Crystal; Method; Remark; Result
yttrium hafnate pyrochlore; r2SCAN+rVV10; -; "shear modulus μ 104 GPa; Young's modulus (Y) 263 GPa"
bilayer with CaFI on top of CdI2; r2SCAN+rVV10 with HSE06 band edges; this method failed a lab check: barrier for holes; VBO (bottom layer − the top layer) 0.371 eV